Computed values

[GGA-PBEsol] RuSi (space group P4/nmm): cell volume V (4 atoms) = 52.10 Å³
[rVV10] AsSbSeTe2 (space group R3m): cell volume V (hexagonal axes, Z = 6) = 893.2 Å³
[optPBE-vdW] TaVSi (space group Imma): cell volume V = 174.8 Å³, number of formula units Z = 4, volume per atom = 14.57 Å³
[PW91] HfTa2C3 (space group Immm): cell volume V (12 atoms) = 139.7 Å³, volume per atom = 11.64 Å³